First-principles data

Rb2Ge2O3 in I2_13, #199
functional: G₀W₀@HSE06
smallest direct quasiparticle gap from G0W0 on top of HSE06: 3.79 eV
difference between the lowest direct and fundamental band gaps (E_dir − E_g) from G₀W₀ on top of HSE06: 0.04 eV